{"formula": "BaSrAuBi", "sg": "#129", "xc": "r2SCAN meta-GGA", "conventional cell volume [Å³]": 271.1, "number of atoms in the cell": 8}